Calculated properties

r2SCAN + spin-orbit coupling run on Ga2TiO5 (C2/c), electrons finished: thermoelectric power at 300 K and a carrier density of 1e+18 cm⁻³ = -634 μV/K, thermoelectric power at 300 K and a carrier density of 1e+19 cm⁻³ = -436 μV/K, thermoelectric power at 300 K and a carrier density of 1e+20 cm⁻³ = -239 μV/K, thermoelectric power at 300 K and a carrier density of 1e+21 cm⁻³ = -61 μV/K
MACE-MPA-0 (machine-learned potential) run on Bi₃HfHgLa (P2₁/m, monoclinic) finished: lowest zone-centre optic mode frequency (negative when imaginary) = 26.55 cm^-1
r²SCAN run on Al₄Ga₅Zn₂ (P1̄, triclinic) finished: R(450 nm) = 92 %, R(550 nm) = 92 %, R(633 nm) = 92 %, R(650 nm) = 92 %
HSE06 run on O₇Sc₂V₂ (Fd3̄m, cubic) finished: calculated E_gap = 2.2 eV
r2SCAN+U run on K₄O₁₂PaPu₃ (Im3̄m, cubic) finished: Bader volume averaged over K sites = 18.3 Å3, Bader volume averaged over Pa sites = 15.4 Å3, Bader volume averaged over Pu sites = 14.7 Å3, Bader volume averaged over O sites = 15.2 Å3
SevenNet-0 (machine-learned potential) run on Co3CuAl3 (R3m) finished: C44 = 45.82 GPa, Poisson's ratio (Hill) = 0.329, aggregate compressional wave velocity VP = 5.775 km/s, transverse sound velocity vt of the polycrystalline aggregate = 2.917 km/s, Debye temperature (elastic) = 413.7 K
HSE06 + spin-orbit coupling run on BaLaCuTeS2 (Cmcm), holes finished: thermoelectric power at 900 K and a carrier density of 1e+18 cm⁻³ = 637 μV/K, thermoelectric power at 900 K and a carrier density of 1e+19 cm⁻³ = 439 μV/K, thermoelectric power at 900 K and a carrier density of 1e+20 cm⁻³ = 244 μV/K, thermoelectric power at 900 K and a carrier density of 1e+21 cm⁻³ = 79 μV/K
r2SCAN+U run on HfO₄V (C2/m, monoclinic) finished: high-frequency edge of the phonon DOS = 1008 cm^-1, highest long-wavelength LO phonon frequency ωLO = 1008 cm^-1, mean phonon frequency = 380 cm^-1, ΘD from the first moment of the phonon DOS = 728 K, width of the widest forbidden frequency range between phonon bands = 86 cm^-1, zero-point energy = 70.6 meV per atom
r²SCAN run on Ca₁₂FKO₂₆S₂Si₄ (R3̄m, rhombohedral) finished: nearest-neighbour S–O distance = 1.48 Å, nearest-neighbour Si–O distance = 1.62 Å, nearest-neighbour Ca–O distance = 2.26 Å, nearest-neighbour Ca–F distance = 2.37 Å, nearest-neighbour K–O distance = 2.90 Å
r²SCAN run on GeMnRuTi (I4̄m2, tetragonal) finished: shear elastic modulus = 61.4 GPa, elastic modulus (E) = 164 GPa, Poisson's ratio σ = 0.34, crystal density = 8.18 g cm⁻³, incompressibility K = 169 GPa, elastic anisotropy (universal index) = 2.6
r²SCAN run on full-Heusler Fe₂GeTi (Fm3̄m, cubic) finished: electron effective mass m* = 2.10 m0
r²SCAN run on La₃N₄Zr (P1̄, triclinic) finished: crystal density = 7.09 g cm⁻³, decomposition energy ΔEd (compound minus competing phases) = 20 meV per atom, cohesive energy (E_coh) = 6.20 eV per atom, DOS at EF = 0.19 per eV per atom
HSE06 run on D022 TaPd3 (I4/mmm), Re substituting for Pd (site 1 of 2), 1 in 27 finished: substitution energy E_sub = 1.8 eV
MS1 run on Fe₄PdTi (F4̄3m, cubic), constrained to the ZrFe₄Pd lattice (remark: doubtful) finished: magnetic moment = 1.6 Bohr magnetons per atom
HSE06 run on I₈Mn₃Na (R3̄m, rhombohedral) finished: calculated single-spin-channel band gap = 3.59 eV
r2SCAN+rVV10 run on CdCsLaTe₃ (Cmcm, orthorhombic) finished: stiffness matrix element C44 = 4.9 GPa, stiffness matrix element C55 = 16.3 GPa, stiffness matrix element C66 = 14.8 GPa
r2SCAN+U run on Ca2MnVO7 (Cm) finished: electric field gradient Vzz at Ca = 2.47 ×10²¹ V/m², electric field gradient asymmetry η at the calcium nucleus = 0.68, magnitude of CQ(Ca) = 2.43 MHz, highest nuclear quadrupole resonance frequency of calcium = 0.496 MHz, electric field gradient Vzz at Mn = 1.70 ×10²¹ V/m², electric field gradient asymmetry η at the manganese nucleus = 0.88
PBE run on double perovskite strontium yttrium tantalate (remark: of the electrons alone, at long wavelengths) finished: index of refraction (n) = 2.09, birefringence δ = 0.0112
HSE06 run on O₆SrTeTi (P312, trigonal) finished: calculated minimum vertical gap between the valence and conduction bands = 4.49 eV
r2SCAN+rVV10 run on C₇H₉Cl₃GaN (P1̄, triclinic) finished: energy above the hull (EAH) = 104 meV per atom, cohesive energy (E_coh) = 4.51 eV per atom, crystal density = 1.81 g cm⁻³
HSE06 run on CaIr₂P₂(101̄0) (P3₂21, trigonal), top layer a half layer of P, then P and Ir, from the bulk band edges finished: VBM depth below vacuum = 5.1 eV
r2SCAN+rVV10 run on tetragonal BaTiO₃ (100) on a tetragonal Sr₂ZnN₂ (001) substrate finished: interface separation energy = 3.38 J/m²
r²SCAN run on Co₄LiSb₄V₃ (I4̄2m, tetragonal) finished: magnetic moment = 0.0 Bohr magnetons per atom
r2SCAN+U run on Cl₆K₂NpRb (P2₁/c, monoclinic) finished: Rb 4p PDOS per atom integrated over occupied states = 6.0, rubidium 4p band centre (filled states only, valence band top at zero) = -10.54 eV, K 3p PDOS per atom integrated over occupied states = 6.0, potassium 3p band centre (filled states only, valence band top at zero) = -13.51 eV, Np 6d PDOS per atom integrated over occupied states = 1.7, Np 5f PDOS per atom integrated over occupied states = 4.2